First-principles data

MnAu2(CN)8·8H2O (space group #2) was studied in r²SCAN+rVV10, where its electrons per atom (filled shells, O 2p) equals 5.0, its band centre from the valence band top (filled shells, O 2p) equals -5.43 eV, its electrons per atom (filled shells, N 2p) equals 3.5, its band centre from the valence band top (filled shells, N 2p) equals -4.63 eV, its electrons per atom (filled shells, H 1s) equals 0.4 and its band centre from the valence band top (filled shells, H 1s) equals -8.55 eV. Within r²SCAN+rVV10, C13H20Br2N4Ni (space group #2) is found to have an electrons per atom (filled shells, N 2p) of 3.2, a band centre from the valence band top (filled shells, N 2p) of -5.35 eV, an electrons per atom (filled shells, H 1s) of 0.6, a band centre from the valence band top (filled shells, H 1s) of -5.22 eV, an electrons per atom (filled shells, Ni 3d) of 8.3 and a band centre from the valence band top (filled shells, Ni 3d) of -2.23 eV. Y2HfPd9 (space group #123) was studied in r2SCAN, where its electrons per atom (filled shells, Y 4d) equals 2.0, its band centre from the Fermi level (filled shells, Y 4d) equals -2.82 eV, its electrons per atom (filled shells, Hf 5d) equals 2.7, its band centre from the Fermi level (filled shells, Hf 5d) equals -3.22 eV, its electrons per atom (filled shells, Pd 4d) equals 9.3 and its band centre from the Fermi level (filled shells, Pd 4d) equals -2.82 eV. Mg2ZnF6 (space group #164) was studied in r2SCAN, where its electrons per atom (filled shells, Zn 3d) equals 10, its band centre from the valence band top (filled shells, Zn 3d) equals -2.49 eV, its electrons per atom (filled shells, F 2p) equals 5.8 and its band centre from the valence band top (filled shells, F 2p) equals -2.16 eV. Within r2SCAN, Ca3AuGa3Ge2 (space group #189) is found to have an electrons per atom (filled shells, Ge 4s) of 1.5, a band centre from the Fermi level (filled shells, Ge 4s) of -8.44 eV, an electrons per atom (filled shells, Ge 4p) of 3.5 and a band centre from the Fermi level (filled shells, Ge 4p) of -2.33 eV. Within r2SCAN, ScRhBi2 (space group #129) is found to have an electrons per atom (filled shells, Sc 3d) of 1.8, a band centre from the Fermi level (filled shells, Sc 3d) of -2.18 eV, an electrons per atom (filled shells, Rh 4d) of 8.5, a band centre from the Fermi level (filled shells, Rh 4d) of -2.67 eV, an electrons per atom (filled shells, Bi 6s) of 1.8 and a band centre from the Fermi level (filled shells, Bi 6s) of -11.29 eV. V12GaGe3 (space group #47) was studied in r2SCAN, where its electrons per atom (filled shells, Ge 4s) equals 1.3, its band centre from the Fermi level (filled shells, Ge 4s) equals -9.63 eV, its electrons per atom (filled shells, Ge 4p) equals 3.3 and its band centre from the Fermi level (filled shells, Ge 4p) equals -3.64 eV. Within r²SCAN+rVV10, KSrPSe4 (space group #11) is found to have an electrons per atom (filled shells, K 3p) of 6.0, a band centre from the valence band top (filled shells, K 3p) of -13.39 eV, an electrons per atom (filled shells, P 3p) of 3.0, an electrons per atom (filled shells, Se 4p) of 4.8 and a band centre from the valence band top (filled shells, Se 4p) of -1.84 eV. Within r²SCAN+rVV10, GaSbTe2 (space group #166) is found to have an electrons per atom (filled shells, Ga 4s) of 1.7, a band centre from the Fermi level (filled shells, Ga 4s) of -5.09 eV, an electrons per atom (filled shells, Ga 4p) of 1.6, an electrons per atom (filled shells, Sb 5s) of 1.9, a band centre from the Fermi level (filled shells, Sb 5s) of -9.40 eV and an electrons per atom (filled shells, Sb 5p) of 2.8. Cs4GeO4 (space group #2) was studied in r2SCAN, where its electrons per atom (filled shells, Cs 5p) equals 5.9, its band centre from the valence band top (filled shells, Cs 5p) equals -7.77 eV, its electrons per atom (filled shells, Ge 4s) equals 0.6, its band centre from the valence band top (filled shells, Ge 4s) equals -5.38 eV, its electrons per atom (filled shells, Ge 4p) equals 1.0 and its band centre from the valence band top (filled shells, Ge 4p) equals -2.59 eV. Within r²SCAN+rVV10, Pb(H2SO4)(HSO4)2 (space group #2) is found to have an electrons per atom (filled shells, S 3p) of 1.3, a band centre from the valence band top (filled shells, S 3p) of -6.36 eV, an electrons per atom (filled shells, O 2p) of 4.9 and a band centre from the valence band top (filled shells, O 2p) of -3.08 eV. Within r2SCAN, Pd7PtCu4 (space group #2) is found to have an electrons per atom (filled shells, Pd 4d) of 9.4, a band centre from the Fermi level (filled shells, Pd 4d) of -2.61 eV, an electrons per atom (filled shells, Pt 5d) of 9.0, a band centre from the Fermi level (filled shells, Pt 5d) of -3.05 eV, an electrons per atom (filled shells, Cu 3d) of 9.8 and a band centre from the Fermi level (filled shells, Cu 3d) of -2.05 eV. Within r2SCAN, Y3IrPd2Al3 (space group P-62m) is found to have an electrons per atom (filled shells, Al 3p) of 2.2 and a band centre from the Fermi level (filled shells, Al 3p) of -2.84 eV. Within r2SCAN, Zr2InN (space group #166) is found to have an electrons per atom (filled shells, N 2p) of 4.0 and a band centre from the Fermi level (filled shells, N 2p) of -5.43 eV. Within r2SCAN, DyPtSi (space group Pnma) is found to have an electrons per atom (filled shells, Dy 5d) of 2.2, a band centre from the Fermi level (filled shells, Dy 5d) of -3.02 eV, an electrons per atom (filled shells, Pt 5d) of 8.9, a band centre from the Fermi level (filled shells, Pt 5d) of -4.02 eV, an electrons per atom (filled shells, Si 3p) of 3.0 and a band centre from the Fermi level (filled shells, Si 3p) of -3.37 eV. ScHfRhIr (space group F-43m) was studied in r2SCAN, where its electrons per atom (filled shells, Ir 5d) equals 8.0 and its band centre from the Fermi level (filled shells, Ir 5d) equals -3.57 eV. C36H20Fe4O12P2S2 (space group #2) was studied in r²SCAN+rVV10, where its electrons per atom (filled shells, Fe 3d) equals 6.9, its band centre from the valence band top (filled shells, Fe 3d) equals -1.83 eV, its electrons per atom (filled shells, H 1s) equals 0.7, its band centre from the valence band top (filled shells, H 1s) equals -5.62 eV, its electrons per atom (filled shells, C 2p) equals 2.7 and its band centre from the valence band top (filled shells, C 2p) equals -4.84 eV. Within r2SCAN, Ba4Sn2O (space group #11) is found to have an electrons per atom (filled shells, O 2p) of 5.2 and a band centre from the Fermi level (filled shells, O 2p) of -4.00 eV. La6Al2GeS14 (space group #143) was studied in r2SCAN, where its electrons per atom (filled shells, La 5d) equals 1.7, its electrons per atom (filled shells, La 4f) equals 0.2, its band centre from the valence band top (filled shells, La 4f) equals -1.44 eV, its electrons per atom (filled shells, Al 3p) equals 1.7, its electrons per atom (filled shells, Ge 4s) equals 1.2 and its band centre from the valence band top (filled shells, Ge 4s) equals -10.09 eV. MoFe4Ir (space group F-43m) was studied in r2SCAN, where its electrons per atom (filled shells, Mo 4d) equals 5.3, its band centre from the Fermi level (filled shells, Mo 4d) equals -2.86 eV, its electrons per atom (filled shells, Fe 3d) equals 6.7, its band centre from the Fermi level (filled shells, Fe 3d) equals -2.65 eV, its electrons per atom (filled shells, Ir 5d) equals 8.0 and its band centre from the Fermi level (filled shells, Ir 5d) equals -3.13 eV. SrIrCu2 (space group #166) was studied in r2SCAN, where its electrons per atom (filled shells, Ir 5d) equals 8.5, its band centre from the Fermi level (filled shells, Ir 5d) equals -2.23 eV, its electrons per atom (filled shells, Cu 3d) equals 9.7 and its band centre from the Fermi level (filled shells, Cu 3d) equals -3.16 eV. Within r2SCAN, CeCdAsO (space group P4/nmm) is found to have an electrons per atom (filled shells, Ce 5d) of 1.3, a band centre from the valence band top (filled shells, Ce 5d) of -4.68 eV, an electrons per atom (filled shells, Ce 4f) of 1.2, a band centre from the valence band top (filled shells, Ce 4f) of -0.46 eV, an electrons per atom (filled shells, Cd 4d) of 10 and a band centre from the valence band top (filled shells, Cd 4d) of -9.79 eV. Within r²SCAN+rVV10, ordered LaSe0.2S0.8 (space group #71) is found to have an electrons per atom (filled shells, La 5d) of 2.1, an electrons per atom (filled shells, La 4f) of 0.2, a band centre from the Fermi level (filled shells, La 4f) of -2.40 eV, an electrons per atom (filled shells, Se 4p) of 4.4, a band centre from the Fermi level (filled shells, Se 4p) of -4.45 eV and an electrons per atom (filled shells, S 3p) of 4.5. C14H14CdN4O4 (space group #45) was studied in r²SCAN+rVV10, where its electrons per atom (filled shells, Cd 4d) equals 10, its band centre from the valence band top (filled shells, Cd 4d) equals -7.07 eV, its electrons per atom (filled shells, C 2p) equals 2.7, its band centre from the valence band top (filled shells, C 2p) equals -5.42 eV, its electrons per atom (filled shells, O 2p) equals 4.7 and its band centre from the valence band top (filled shells, O 2p) equals -4.01 eV. Within r2SCAN, YIrPdSi2 (space group #119) is found to have an electrons per atom (filled shells, Y 4d) of 2.1, a band centre from the Fermi level (filled shells, Y 4d) of -3.03 eV, an electrons per atom (filled shells, Ir 5d) of 8.1, a band centre from the Fermi level (filled shells, Ir 5d) of -3.56 eV, an electrons per atom (filled shells, Pd 4d) of 9.2 and a band centre from the Fermi level (filled shells, Pd 4d) of -4.52 eV. Sc3Ru2Ir (space group #164) was studied in r2SCAN, where its electrons per atom (filled shells, Sc 3d) equals 1.8, its band centre from the Fermi level (filled shells, Sc 3d) equals -2.03 eV, its electrons per atom (filled shells, Ru 4d) equals 7.6, its band centre from the Fermi level (filled shells, Ru 4d) equals -1.66 eV, its electrons per atom (filled shells, Ir 5d) equals 8.1 and its band centre from the Fermi level (filled shells, Ir 5d) equals -2.60 eV. Within r2SCAN, KSr2BiF8 (space group #139) is found to have an electrons per atom (filled shells, F 2p) of 5.7 and a band centre from the valence band top (filled shells, F 2p) of -2.05 eV. Within r2SCAN, NaInS2 (space group #166) is found to have an electrons per atom (filled shells, In 5s) of 0.9, a band centre from the valence band top (filled shells, In 5s) of -5.43 eV, an electrons per atom (filled shells, In 5p) of 1.5, an electrons per atom (filled shells, S 3p) of 4.9 and a band centre from the valence band top (filled shells, S 3p) of -1.64 eV. Mn11Ge8 (space group Pnma) was studied in r2SCAN, where its electrons per atom (filled shells, Mn 3d) equals 5.8, its band centre from the Fermi level (filled shells, Mn 3d) equals -2.58 eV, its electrons per atom (filled shells, Ge 4s) equals 1.5, its band centre from the Fermi level (filled shells, Ge 4s) equals -9.47 eV, its electrons per atom (filled shells, Ge 4p) equals 3.2 and its band centre from the Fermi level (filled shells, Ge 4p) equals -4.01 eV. Sc2W4Ge3C3 (space group #15) was studied in r2SCAN, where its electrons per atom (filled shells, Ge 4p) equals 2.9, its band centre from the Fermi level (filled shells, Ge 4p) equals -3.74 eV, its electrons per atom (filled shells, C 2p) equals 3.3 and its band centre from the Fermi level (filled shells, C 2p) equals -5.22 eV. V4O5F7 (space group #1) was studied in r²SCAN+U, where its electrons per atom (filled shells, V 3d) equals 2.9, its band centre from the valence band top (filled shells, V 3d) equals -3.75 eV, its electrons per atom (filled shells, O 2p) equals 4.6, its band centre from the valence band top (filled shells, O 2p) equals -3.42 eV, its electrons per atom (filled shells, F 2p) equals 5.6 and its band centre from the valence band top (filled shells, F 2p) equals -4.83 eV. Gd2H2I3Cl (space group P3m1) was studied in r²SCAN+rVV10, where its electrons per atom (filled shells, Gd 5d) equals 2.0, its electrons per atom (filled shells, Gd 4f) equals 7.1, its band centre from the valence band top (filled shells, Gd 4f) equals -4.18 eV, its electrons per atom (filled shells, H 1s) equals 1.2, its band centre from the valence band top (filled shells, H 1s) equals -2.38 eV and its electrons per atom (filled shells, I 5p) equals 5.2.